DFT results

Ti$_4$Ni$_2$Si$_3$Ge [Amm2] | DFT (r2SCAN) | unit cell volume: 279.7 Å³ | number of formula units Z: 2